Simulation summary

crystal	space group	case	functional	net magnetic moment [μB/atom]	observed
MgVPd4	P4/mmm	-	DFT (r2SCAN)	0.00	-
BaRuIrO6	P312	-	DFT (r2SCAN)	0.00	-
cubic Rb4AcNp3O12	Im-3m	-	DFT (r2SCAN)	0.00	-
tetragonal HfZrFe2Ir2Al2	P-4m2	-	DFT (r2SCAN)	0.00	-
Cs2SrVI6	Fm-3m	-	r2SCAN+U+rVV10	0.00	-
orthorhombic Sr2HfO4	Pbca	-	hybrid DFT (HSE06)	0.00	-
CdI2-type VTe2	-	+2.25% shear strain between [1-100] and [11-20]	TM	0.41	-
NiCr2PaO8	I-4m2	-	r2SCAN+U	0.08	-
monoclinic Mn6O5F7	C2	-	r2SCAN+U	1.39	-
tetragonal CaCo2P2	I4/mmm	-	DFT (r2SCAN)	0.28	-
MnCo2Ge	Fm-3m	at 7.5 GPa	MS2	1.25	MnCo2Ge (Heusler, Fm-3m) at ambient pressure: saturation moment per atom 1.23 μB
rhombohedral Ca3In2Cl8	R-3m	-	r2SCAN+rVV10	0.00	-
monoclinic Ac3NbO6Cl3	P2_1/m	-	DFT (r2SCAN)	0.08	-
tetragonal ScPd2Bi	I4/mmm	-	r2SCAN+rVV10	0.00	-
Y4MnGa12	Im-3m	-	DFT (r2SCAN)	0.14	-
tetragonal Zr2GeSiSe2	P-4m2	-	DFT (PBEsol)	0.00	-